Compound & Symmetry & Functional & Result \\
\hline
Mn$_4$AlSiC$_2$ & P$\bar{6}$m2 & r²SCAN & convex hull distance ΔE$_{hull}$ 78 meV atom⁻¹; atomisation energy per atom 4.71 eV atom⁻¹; density of states at the Fermi energy 0.40 per eV per atom; band-structure Sommerfeld coefficient γ$_{band}$ 7.44 mJ/(mol K²); mass per unit volume 5.72 g cm⁻³ \\
TaZn2Al5 & C2/m & r²SCAN & convex hull distance ΔE$_{hull}$ 97 meV atom⁻¹; atomisation energy per atom 3.70 eV atom⁻¹; density of states at the Fermi energy 0.36 per eV per atom; band-structure Sommerfeld coefficient γ$_{band}$ 6.88 mJ/(mol K²); mass per unit volume 5.87 g cm⁻³; formation energy with SOC -0.085 eV atom⁻¹ \\
La$_5$RuTe$_4$ & I4/m & r2SCAN+rVV10 & convex hull distance ΔE$_{hull}$ 15 meV atom⁻¹; atomisation energy per atom 5.30 eV atom⁻¹; density of states at the Fermi energy 0.86 per eV per atom; band-structure Sommerfeld coefficient γ$_{band}$ 20.2 mJ/(mol K²); mass per unit volume 6.58 g cm⁻³; formation energy with SOC -1.512 eV atom⁻¹ \\
ScGe & Cmcm & r²SCAN & convex hull distance ΔE$_{hull}$ 39 meV atom⁻¹; atomisation energy per atom 4.81 eV atom⁻¹; density of states at the Fermi energy 0.53 per eV per atom; band-structure Sommerfeld coefficient γ$_{band}$ 2.48 mJ/(mol K²); mass per unit volume 5.10 g cm⁻³ \\
Pd$_2$GaTe$_3$ & P$\bar{3}$m1 & r2SCAN+rVV10 & convex hull distance ΔE$_{hull}$ 92 meV atom⁻¹; atomisation energy per atom 3.58 eV atom⁻¹; density of states at the Fermi energy 0.31 per eV per atom; band-structure Sommerfeld coefficient γ$_{band}$ 4.38 mJ/(mol K²); mass per unit volume 7.81 g cm⁻³; formation energy with SOC -0.330 eV atom⁻¹ \\
Sr$_2$Au$_3$Sn & Imm2 & r²SCAN & convex hull distance ΔE$_{hull}$ 85 meV atom⁻¹; atomisation energy per atom 3.57 eV atom⁻¹; density of states at the Fermi energy 0.53 per eV per atom; band-structure Sommerfeld coefficient γ$_{band}$ 7.44 mJ/(mol K²); mass per unit volume 8.81 g cm⁻³; formation energy with SOC -0.722 eV atom⁻¹ \\
Hf$_2$MnRu & Fm$\bar{3}$m & r²SCAN & convex hull distance ΔE$_{hull}$ 104 meV atom⁻¹; atomisation energy per atom 5.96 eV atom⁻¹; density of states at the Fermi energy 0.54 per eV per atom; band-structure Sommerfeld coefficient γ$_{band}$ 5.04 mJ/(mol K²); mass per unit volume 12.73 g cm⁻³; formation energy with SOC -0.412 eV atom⁻¹ \\
Cs$_2$V$_3$MoF$_{12}$ & R$\bar{3}$m & r2SCAN+U & convex hull distance ΔE$_{hull}$ 0.0 meV atom⁻¹; density of states at the Fermi energy 0.11 per eV per atom; band-structure Sommerfeld coefficient γ$_{band}$ 4.7 mJ/(mol K²); mass per unit volume 4.11 g cm⁻³ \\
V3Te2Se2 & C2/m & r²SCAN & convex hull distance ΔE$_{hull}$ 13 meV atom⁻¹; atomisation energy per atom 4.20 eV atom⁻¹; density of states at the Fermi energy 0.13 per eV per atom; band-structure Sommerfeld coefficient γ$_{band}$ 2.10 mJ/(mol K²); mass per unit volume 6.07 g cm⁻³; formation energy with SOC -0.819 eV atom⁻¹ \\
Ba$_6$BiSe$_2$At$_3$ & C2/m & r2SCAN+rVV10 & convex hull distance ΔE$_{hull}$ 0.0 meV atom⁻¹; density of states at the Fermi energy 0.44 per eV per atom; band-structure Sommerfeld coefficient γ$_{band}$ 12.5 mJ/(mol K²); mass per unit volume 5.97 g cm⁻³; formation energy with SOC -1.709 eV atom⁻¹ \\
RuPdPt14 & P4/mmm & r²SCAN & convex hull distance ΔE$_{hull}$ 4 meV atom⁻¹; atomisation energy per atom 5.63 eV atom⁻¹; density of states at the Fermi energy 1.55 per eV per atom; band-structure Sommerfeld coefficient γ$_{band}$ 58.6 mJ/(mol K²); mass per unit volume 20.08 g cm⁻³; formation energy with SOC -0.008 eV atom⁻¹ \\
AcRuSiH & P4/nmm & r²SCAN & convex hull distance ΔE$_{hull}$ 0.0 meV atom⁻¹; atomisation energy per atom 5.03 eV atom⁻¹; density of states at the Fermi energy 0.26 per eV per atom; band-structure Sommerfeld coefficient γ$_{band}$ 2.48 mJ/(mol K²); mass per unit volume 8.02 g cm⁻³; formation energy with SOC -0.825 eV atom⁻¹ \\